DFT results

Task: estimate the DFT (PBE) result for barium lutetium indium bromide (BaLuInBr6) in P-31c, trigonal.
Answer: net magnetic moment 0.00 μB per formula unit

Q: What does DFT (r2SCAN) give for Mg2Ag6Ga3 in P-1?
A: The net magnetic moment is 0.00 μB per formula unit.

Task: estimate the DFT (PBE) result for intermetallic Th2Hg in I4/mcm, tetragonal.
Answer: net magnetic moment 0.00 μB per formula unit

Task: estimate the TM result for intermetallic FePtMn2Ni4 in Amm2, orthorhombic (remark: another spin order may be lower).
Answer: net magnetic moment 12.71 μB per formula unit

Q: What does DFT (r2SCAN) give for intermetallic TaNbPd in P4/nmm, tetragonal?
A: The net magnetic moment is 0.00 μB per formula unit.

Task: estimate the hybrid DFT (HSE06) result for calcium magnesium ruthenium oxide (CaMgRu2O6) in P312, trigonal (remark: not the ground state).
Answer: net magnetic moment 2.0 μB per formula unit

Task: estimate the hybrid DFT (HSE06) result for KEuPSe4 in P21/m.
Answer: net magnetic moment 7.0 μB per formula unit

Task: estimate the r2SCAN+rVV10 result for Os2PoTe3 in R-3, rhombohedral.
Answer: net magnetic moment 0.00 μB per formula unit

Task: estimate the DFT (r2SCAN) result for CdSiAs2 in P-4m2, tetragonal.
Answer: net magnetic moment 0.00 μB per formula unit

Q: What does rev-vdW-DF2 give for intermetallic BaCa2Bi3 in Pmmm, orthorhombic?
A: The net magnetic moment is 0.00 μB per formula unit.

Q: What does r2SCAN+rVV10 give for manganese aluminum silicide (MnAl2Si) in P6_3/mmc, hexagonal?
A: The net magnetic moment is 0.00 μB per formula unit.

Q: What does DFT (r2SCAN) give for intermetallic CoIr2 in C2/c, monoclinic (remark: doubtful; another spin order may be lower)?
A: The net magnetic moment is 1.87 μB per formula unit.

Q: What does DFT (PBEsol) give for intermetallic Fe2Mn3Pd4 in C2/m, monoclinic (remark: not the ground state)?
A: The net magnetic moment is 17.94 μB per formula unit.

Task: estimate the r2SCAN+rVV10 result for WB2PS3 in P-3m1.
Answer: net magnetic moment 0.00 μB per formula unit

Q: What does BEEF-vdW give for barium silver molybdenum sulfide (BaAg2MoS4) in I222, orthorhombic (remark: not the ground state)?
A: The net magnetic moment is 1.99 μB per formula unit.

Task: estimate the r2SCAN+rVV10 result for mercury tungsten oxide (Hg2WO4) in P2/c, monoclinic.
Answer: net magnetic moment 0.00 μB per formula unit

Q: What does DFT (r2SCAN) give for lithium cobalt oxide (LiCoO2) in Pmmn, orthorhombic?
A: The net magnetic moment is 0.00 μB per formula unit.

Task: estimate the DFT (r2SCAN) result for half-Heusler YPdBi in F-43m.
Answer: net magnetic moment 0.00 μB per formula unit

Task: estimate the r2SCAN+D4 result for Ga3AsSe2 in P3m1.
Answer: net magnetic moment 0.00 μB per formula unit

Q: What does DFT (r2SCAN) give for GdCuO3 in R-3c?
A: The net magnetic moment is 0.00 μB per formula unit.

Q: What does DFT (PBE) give for VSnSSe3 in Pm, monoclinic (remark: another spin order may be lower)?
A: The net magnetic moment is 0.83 μB per formula unit.

Q: What does DFT (r2SCAN) give for copper oxide (Cu2O3) in Fdd2, orthorhombic?
A: The net magnetic moment is 0.00 μB per formula unit.

Q: What does DFT-LDA give for Co2Pd2GeSi in P4mm?
A: The net magnetic moment is 0.00 μB per formula unit.

Task: estimate the DFT (PBEsol) result for lithium chromium bromide (Li2CrBr4) in C2/m, monoclinic.
Answer: net magnetic moment 0.00 μB per formula unit

Task: estimate the DFT (r2SCAN) result for Ca3Pd15Bi2 in P-6m2.
Answer: net magnetic moment 0.00 μB per formula unit

Task: estimate the r2SCAN+U+rVV10 result for sodium manganese chloride (Na2Mn3Cl8) in R-3m, rhombohedral (remark: the magnetic order is undecided).
Answer: net magnetic moment 0.00 μB per formula unit

Q: What does DFT (r2SCAN) give for intermetallic Ba2Tl3Ga in P2/m, monoclinic?
A: The net magnetic moment is 0.00 μB per formula unit.

Task: estimate the DFT (r2SCAN) result for hafnium platinum silicide (HfPtSi) in F-43m, cubic.
Answer: net magnetic moment 0.00 μB per formula unit

Q: What does r2SCAN+rVV10 give for cesium strontium uranium selenide (Cs3Sr2USe6) in C2/m, monoclinic?
A: The net magnetic moment is 0.00 μB per formula unit.

Task: estimate the r2SCAN+U result for magnesium manganese indium oxide (MgMnInO4) in P4_122, tetragonal.
Answer: net magnetic moment 0.00 μB per formula unit

Q: What does LDA+U give for manganese oxide (MnO2) in Pnnm, orthorhombic (remark: not the ground state)?
A: The net magnetic moment is 3.0 μB per formula unit.

Task: estimate the DFT (PBEsol) result for potassium ruthenium bismuth oxide (KRuBi2O6) in R3, rhombohedral (remark: another spin order may be lower).
Answer: net magnetic moment 1.22 μB per formula unit